When trigonal ruthenium palladium platinum oxide RuPdPtO<sub>6</sub> [#149] is calculated with optB88-vdW, the volume of the conventional unit cell (9 atoms) is 105.3 Å³.
When cubic W-Mn-Fe-Al compound WMnFeAl [#216] is calculated with r²SCAN, the volume of the conventional unit cell is 196.8 Å³, the number of atoms in the cell is 16 and the volume per atom is 12.30 Å³.
We ran PBEsol on tetragonal Cr-Ag compound CrAg<sub>2</sub> [#139] and found that its volume of the conventional unit cell is 97.64 Å³ and its number of atoms in the cell is 6.
We ran PBEsol on orthorhombic Ru-Co-Ni-Rh compound Ru<sub>4</sub>Co<sub>4</sub>Ni<sub>3</sub>Rh [#42] and found that its volume of the conventional unit cell is 564.6 Å³ and its number of formula units Z is 4.
We ran HSE06 on trigonal Ta<sub>3</sub>TiC<sub>2</sub>Pb<sub>2</sub> [#156] and found that its volume of the conventional unit cell (8 atoms) is 128.0 Å³ and its volume per atom is 16.00 Å³.
When monoclinic SrAl<sub>2</sub>O<sub>4</sub> (strontium monoaluminate) [#11] is calculated with HSE06, the volume of the conventional unit cell (Z = 2) is 155.2 Å³.
We ran PBE on stannite-type Cu<sub>2</sub>FeGeS<sub>4</sub> (remark: not the ground state) and found that its volume of the conventional unit cell is 300.5 Å³, its number of formula units Z is 2 and its volume per atom is 18.78 Å³.
We ran r²SCAN on luzonite-type InGa<sub>3</sub>P<sub>4</sub> and found that its volume of the conventional unit cell is 172.3 Å³, its number of formula units Z is 1 and its volume per atom is 21.54 Å³.
When monoclinic KLi₂UBr₆ (potassium lithium uranium bromide) [C2/c] is calculated with r2SCAN+U, the volume of the conventional unit cell (Z = 4) is 1460 Å³.
We ran HSE06 on tetragonal Ru-In compound RuIn<sub>3</sub> [#136] and found that its volume of the conventional unit cell (Z = 4) is 356.8 Å³.
When monoclinic radium molybdenum oxide RaMo<sub>6</sub>O<sub>12</sub> [#12] is calculated with HSE06, the volume of the conventional unit cell (Z = 2) is 549.9 Å³.
When B2 RuZr [Pm-3m] is calculated with RPBE, the volume of the conventional unit cell (Z = 1) is 35.59 Å³.
When trigonal tungsten molybdenum oxide WMo<sub>2</sub>O<sub>6</sub> [#150] is calculated with r2SCAN+U, the volume of the conventional unit cell (27 atoms) is 319.9 Å³ and the volume per atom is 11.85 Å³.
When InGa2AlSb4 [R3m] is calculated with vdW-DF, the volume of the conventional unit cell (hexagonal axes, 24 atoms) is 810.7 Å³ and the volume per atom is 33.78 Å³.
When CuAu-I-type MnIr is calculated with r²SCAN, the volume of the conventional unit cell (2 atoms) is 27.10 Å³ and the volume per atom is 13.55 Å³.
We ran SOGGA11 on orthorhombic Hg<sub>2</sub>Cd<sub>3</sub>Se<sub>4</sub>Te [#44] and found that its volume of the conventional unit cell is 666.4 Å³ and its number of formula units Z is 2.